Computed values

monoclinic K2CrH2F8 (No. 14); r2SCAN+U (remark: without LO-TO splitting); highest Γ-point phonon frequency: 3072 cm-1
monoclinic ZnSbCl7 (No. 15); r2SCAN+rVV10; cell volume per atom: 26.1 Å³/atom